SevenNet-l3i5 (machine-learned potential) gives Ba4OSe3 in R-3m a c44 of 20.35 GPa, a Poisson's ratio (Voigt–Reuss–Hill average) of 0.394, a polycrystalline longitudinal sound velocity of 3.023 km s⁻¹, a polycrystalline transverse sound velocity of 1.267 km s⁻¹ and a θD^el of 133.1 K.

PET-OMAD-S (machine-learned potential) predicts that In2Ga2AlAs5 in I-4m2 has a c44 of 38.88 GPa, a Poisson's ratio (Voigt–Reuss–Hill average) of 0.286, an estimated Vickers hardness (empirical correlation) of 4.492 GPa, a polycrystalline longitudinal sound velocity of 4.393 km s⁻¹, a polycrystalline transverse sound velocity of 2.404 km s⁻¹ and a θD^el of 273.4 K.

GFN1-xTB (tight binding) predicts that SnSi5 in No. 119 has a c44 of 42.12 GPa, a Poisson's ratio (Voigt–Reuss–Hill average) of 0.303, an estimated Vickers hardness (empirical correlation) of 5.567 GPa, a polycrystalline longitudinal sound velocity of 6.519 km s⁻¹, a polycrystalline transverse sound velocity of 3.468 km s⁻¹ and a θD^el of 403.4 K.

rev-vdW-DF2 predicts that BiInCsH in No. 156 has a c44 of 13.20 GPa, a Poisson's ratio (Voigt–Reuss–Hill average) of 0.262, a polycrystalline longitudinal sound velocity of 2.441 km s⁻¹, a polycrystalline transverse sound velocity of 1.386 km s⁻¹ and a θD^el of 142.8 K.

PET-OMAD-S (machine-learned potential) predicts that Cd3HgS3Se in No. 160 has a c44 of 13.60 GPa, a Poisson's ratio (Voigt–Reuss–Hill average) of 0.374, a polycrystalline longitudinal sound velocity of 3.696 km s⁻¹, a polycrystalline transverse sound velocity of 1.660 km s⁻¹ and a θD^el of 188.9 K.